DFT results

compound	symmetry	system	method	remark	result
SbAs3Se6	P21/m	V_Se defect, reduced coordinates (0.98, 0.25, 0.63), position 2e	r2SCAN+rVV10 with HSE06 band edges	further charges may be stable	0–0 transition energy for electron capture starting from charge state +1 0.62 eV; lattice reorganization energy λ (e⁻ capture, initial q = +1) 0.46 eV; ⟨ħω⟩ (e⁻ capture, initial q = +1) 12 meV; lower-bound Huang-Rhys factor for capture of an electron by the defect with charge +1 38.5; classical ΔEb for nonradiative electron capture at charge +1 0.01 eV
CrCo2ZnC	P4/mmm	-	r²SCAN	-	n(C 2p) per atom summed over filled states 3.5; centroid of the occupied C 2p PDOS (EF = 0) -5.52 eV
BiBr2Cl	C2/m	-	r2SCAN+rVV10	-	Bi–Cl nearest-neighbor distance 2.74 Å; Bi–Br nearest-neighbor distance 2.86 Å
Ga3TiS6	P-31m	double counting: fixed, bands: pbesol, kelvin: 600	PBEsol+DMFT at 600 K with a fixed double counting	-	magnetic-ion PDOS normalized to the total DOS at the poorer DMFT gap edge (0 when the gap is absent or determined by a wide band) 0.00 %
C14H9Cl2N	P-1	-	r2SCAN+rVV10 shifted to the HSE06 gap	-	static index of refraction (electronic only) 1.95; high-frequency dielectric constant ε∞ 3.79; index of refraction n for 589 nm light 2.05; long-wavelength Δn 0.626; birefringence at 589 nm 0.777; reciprocal dispersive power 11
Ba2Am(BO3)2	C2/m	-	r²SCAN	-	magnetization 0.50 T; spin polarization P at the Fermi energy 95 %
YRhO3	Pnma	T = 600 K	r²SCAN	-	κL 2.6 W m-1 K-1; lattice thermal conductivity without isotope scattering 2.6 W m-1 K-1; lattice contribution to the thermal conductivity with 100 nm grains 2.3 W m-1 K-1; phonon thermal diffusivity 0.78 mm²/s; ρc_v 3.38 MJ/(m³ K); anharmonic phonon linewidth as a percentage of phonon frequency (weighted by heat capacity) 5.5
AuScW2N4(01-12) surface	R-3m	-	r²SCAN	-	surface energy 2.00 J m⁻²